Calculated properties

BiVWO7 (space group P-1) / r2SCAN+rVV10 / unit-cell volume 506.8 Å³ / number of formula units Z 4
triclinic SnGeSi2O8 (space group P1) / PBEsol / unit-cell volume 185.3 Å³ / number of formula units Z 1 / volume per atom 15.45 Å³
orthorhombic NaAlOSe (space group Pmc21) / r²SCAN / unit-cell volume 155.9 Å³ / number of atoms in the cell 8 / volume per atom 19.49 Å³
HfNi6Al (space group Amm2) / r²SCAN / unit-cell volume 564.9 Å³ / number of formula units Z 6
hexagonal Zr4BeSiB6 (space group P-6m2) / r²SCAN / unit-cell volume (Z = 1) 135.8 Å³
Cs2ZnPbCl6 (space group Fm-3m) / PET-MAD-S 1.6 (machine-learned potential) / unit-cell volume 1204 Å³ / number of formula units Z 4
trigonal As3AlN3P (space group P3m1) / r²SCAN / unit-cell volume 141.7 Å³ / number of formula units Z 1 / volume per atom 17.71 Å³
hexagonal Co3Pd (space group P63/mmc) / r²SCAN / unit-cell volume (Z = 2) 95.12 Å³
rhombohedral CdB (space group R-3m) / r²SCAN / unit-cell volume (hexagonal axes, Z = 6) 163.2 Å³ / volume per atom 13.60 Å³
Ca4MgS5 (space group Immm) / r²SCAN / unit-cell volume (20 atoms) 441.8 Å³
cubic HfCu2Zn (space group Fm-3m) / r²SCAN / unit-cell volume 229.0 Å³ / number of formula units Z 4
rhombohedral LiNbN2 (space group R-3m) / r²SCAN / unit-cell volume (hexagonal axes, Z = 3) 124.5 Å³
orthorhombic La2AlTaO7 (space group Cmmm) / MACE-MPA-0 (machine-learned potential) / unit-cell volume 318.7 Å³ / number of formula units Z 2
Na2PbCdCl6 (space group R3) / PBEsol / unit-cell volume (hexagonal axes, 30 atoms) 787.0 Å³
monoclinic CoP4O11 (space group P21/c) / r2SCAN+U / unit-cell volume (Z = 4) 839.7 Å³
wurtzite ZnS / LDA / unit-cell volume (Z = 2) 74.68 Å³
orthorhombic Sc3IrO (space group Cmcm) / r²SCAN / unit-cell volume 322.2 Å³ / number of atoms in the cell 20
tetragonal Gd2O3 (space group P-4m2) / r²SCAN / unit-cell volume (5 atoms) 81.53 Å³
trigonal Pb2CdO3 (space group P-3) / r2SCAN+rVV10 / unit-cell volume 238.4 Å³ / number of formula units Z 2
tetragonal AgNi2Sn (space group P4/mmm) / PBEsol / unit-cell volume 56.65 Å³ / number of atoms in the cell 4
orthorhombic InAlP2 (space group Pmmn) / BEEF-vdW / unit-cell volume 151.3 Å³ / number of formula units Z 2 / volume per atom 18.92 Å³
BaSeS (space group Cmcm) / rev-vdW-DF2 / unit-cell volume (12 atoms) 371.2 Å³ / volume per atom 30.93 Å³
orthorhombic Zn4Se3Te (space group Pmm2) / PET-OMat-S (machine-learned potential) / unit-cell volume 200.4 Å³ / number of formula units Z 1
monoclinic Nb2TiRe (space group P2/m) / PBEsol / unit-cell volume 64.72 Å³ / number of atoms in the cell 4 / volume per atom 16.18 Å³
half-Heusler LaPdBi / vdW-DF-cx / unit-cell volume (12 atoms) 322.2 Å³
orthorhombic NaInSn2 (space group P212121) / r²SCAN / unit-cell volume 479.7 Å³ / number of atoms in the cell 16
orthorhombic Gd5Si4 (space group Pnma) / r²SCAN / unit-cell volume 864.4 Å³ / number of formula units Z 4 / volume per atom 24.01 Å³
orthorhombic MnNiAs (space group Cmc21) / r²SCAN / unit-cell volume 504.7 Å³ / number of formula units Z 12
tetragonal CoO (space group P42/mmc) / PET-OMat-S (machine-learned potential) / unit-cell volume (4 atoms) 47.79 Å³
PtSbAs (space group P213) / r²SCAN / unit-cell volume 245.4 Å³ / number of formula units Z 4
B2 SmTl / PET-OMat-S (machine-learned potential) / unit-cell volume 57.69 Å³ / number of formula units Z 1
In4As3P (space group Cm) / BEEF-vdW / unit-cell volume 469.7 Å³ / number of formula units Z 2